{"compound": "LaIrSbO6", "space_group": "P312, trigonal", "method": "HSE12s", "magnetic moment per formula unit [μB]": 1.00}
{"compound": "Ba2AlUS6", "space_group": "Fm-3m", "method": "r²SCAN", "total magnetic moment per formula unit [Bohr magnetons]": 0.00}
{"compound": "PtBeSi", "space_group": "Pnma", "method": "r²SCAN", "net magnetic moment [μB/formula unit]": 0.00}
{"compound": "Ga4B9N9Se4", "space_group": "P3m1, trigonal", "method": "r²SCAN+rVV10", "total spin moment [μB per formula unit]": 0.00}
{"compound": "Mn2SeTe", "space_group": "Pmmn, orthorhombic", "method": "r²SCAN", "remark": "not the ground state", "magnetic moment [μB per formula unit]": 9.96}
{"compound": "RbCu2TaS4", "space_group": "Ama2, orthorhombic", "method": "r²SCAN", "magnetic moment per formula unit [μB]": 0.00}
{"compound": "Ca3Fe2CuO6", "space_group": "C2/m, monoclinic", "method": "r²SCAN", "remark": "another spin order may be lower", "total magnetic moment [μB per formula unit]": 7.00}
{"compound": "LiSbS2", "space_group": "Fd-3m, cubic", "method": "r²SCAN+rVV10", "net magnetic moment [μB/formula unit]": 0.00}
{"compound": "Cd2Ga3P3Se2", "space_group": "P-42m", "method": "r²SCAN+rVV10", "total spin moment per formula unit [μB]": 0.00}
{"compound": "Zr3C2N", "space_group": "P-3m1, trigonal", "method": "r²SCAN", "net magnetic moment [μB/formula unit]": 0.00}
{"compound": "Sr4(CN2)N2", "space_group": "Pnma, orthorhombic", "method": "r²SCAN+rVV10", "total magnetic moment [μB per formula unit]": 0.00}
{"compound": "Co3Pt2Ni3", "space_group": "Pmmm, orthorhombic", "method": "GGA-PBEsol", "remark": "another spin order may be lower", "magnetic moment [μB per formula unit]": 8.33}
{"compound": "La4NiTe4", "space_group": "P-43m, cubic", "method": "r²SCAN", "net magnetic moment [μB/formula unit]": 0.00}
{"compound": "LaRuSbO6", "space_group": "P312, trigonal", "method": "optPBE-vdW", "remark": "another spin order may be lower", "net magnetic moment [μB per formula unit]": 2.00}
{"compound": "W3NiZn2C", "space_group": "Fd-3m, cubic", "method": "r²SCAN", "total magnetic moment per formula unit [Bohr magnetons]": 0.00}
{"compound": "V2SiGe", "space_group": "Pmc21, orthorhombic", "method": "r²SCAN", "remark": "another spin order may be lower", "net magnetic moment [μB per formula unit]": 2.00}
{"compound": "KInSe2", "space_group": "I-42d, tetragonal", "method": "r²SCAN+rVV10", "total magnetic moment per formula unit [Bohr magnetons]": 0.00}
{"compound": "Fe3Co3Si2", "space_group": "R3m, rhombohedral", "method": "r²SCAN", "net moment per formula unit [μB]": 11.00}
{"compound": "Hf2ZrGeO8", "space_group": "I-42m", "method": "HSEsol", "magnetic moment [μB per formula unit]": 0.00}
{"compound": "cherepanovite (RhAs)", "method": "DFT-LDA", "net moment [μB/formula unit]": 0.00}
{"compound": "KCl4", "space_group": "I41/amd, tetragonal", "method": "r²SCAN+rVV10", "magnetic moment [μB/formula unit]": 0.00}
{"compound": "Co2Pd6Cu", "space_group": "Fmmm, orthorhombic", "method": "r²SCAN", "total spin moment [μB/formula unit]": 5.82}
{"compound": "Rb3Cu3Sb2", "space_group": "R-3m", "method": "r²SCAN+rVV10", "total magnetic moment per formula unit [Bohr magnetons]": 0.00}
{"compound": "Cs3Yb(SO4)3", "space_group": "Cc", "method": "r²SCAN", "total magnetic moment per formula unit [Bohr magnetons]": 0.00}